Computed values

Compound  Symmetry  Method  min. plasma freq. over all directions [eV]  Highest Drude plasma frequency along any direction [eV]  Drude plasma frequency for E ∥ a [eV]  Drude plasma frequency for E ∥ b [eV]  ħω_p,c [eV]  Root mean square Fermi velocity [10⁵ m/s]
Ca2Pt6Ge  C2/m  DFT-r2SCAN  2.64  4.05  4.03  3.59  2.66  4.97
Ba2TaO4  I4/mmm  DFT-r2SCAN  2.38  3.72  3.72  3.72  2.38  4.89